Computed values

## ZrHf2Se4Te2 (space group Cm)
rev-vdW-DF2 results
ΔHf: -1.18 eV/atom

## InAuSc (space group P-6m2)
HSE06 results
remark: doubtful: it includes the strain energy of another functional's geometry
ΔHf: -0.63 eV/atom